Computed values

According to r²SCAN, CsPt5SnTe2 (Cmcm, No. 63) has a magnetic moment of 0.00 μB/formula unit. According to r2SCAN+rVV10, NbPdS3 (Pm, No. 6) (remark: the magnetic order is undecided) has a total magnetic moment per formula unit of 0.11 μB. At the GGA-PBE level, beryllium silicon nitride (BeSiN2) (P2/m, No. 10) shows a net moment per formula unit of 0.00 μB. At the WC level, Mg3CuO4 (Cmmm, No. 65) (remark: other calculations of this phase find no net moment) shows a net magnetic moment of 0.98 μB per formula unit. According to r²SCAN, Pt5Au3Zn4 (P2/m, No. 10) has a total magnetic moment of 0.00 μB/formula unit. At the r²SCAN level, Pr2Co2Si2I (C2/c, No. 15) (remark: 4f moments left out; the magnetic order is undecided) shows a magnetic moment of 0.00 μB per formula unit. At the GGA-PBEsol level, B2 CoFe (Pm-3m, No. 221) shows a magnetic moment per formula unit of 4.50 μB. According to BEEF-vdW, Y2Ni2Sn (Immm, No. 71) has a total spin moment per formula unit of 0.00 μB. At the r²SCAN level, Cs16Ag7BiIn8Cl48 (Fm-3m, No. 225) shows a net moment per formula unit of 0.00 μB. According to r²SCAN, Mg10Pd9Au2 (P-3) has a net moment m per formula unit of 0.00 Bohr magnetons. At the MS2 level, L12-ordered Fe3Pd shows a net magnetic moment of 8.71 μB per formula unit. At the GGA-PBE level, La2InSn2 (P4/mbm, No. 127) shows a magnetic moment per formula unit of 0.00 μB. At the r²SCAN level, PaPt2B2C (I4/mmm, No. 139) shows a magnetic moment of 0.00 μB/formula unit. At the r²SCAN level, PbAl2Te4 (Pccn, No. 56) shows a net moment m per formula unit of 0.00 Bohr magnetons. At the r2SCAN+U level, RbMnScF6 (P312, No. 149) shows a net moment m per formula unit of 5.00 Bohr magnetons. According to r²SCAN, MoPtAl (F-43m, No. 216) (remark: the magnetic order is undecided) has a total spin moment per formula unit of 0.95 μB.